orthorhombic perovskite SrTcO3 [#62] by DFT (r2SCAN) => total magnetic moment 0.00 μB per formula unit
Fe2AlGe [#225] by DFT-PBEsol => total magnetic moment 0.22 μB/formula unit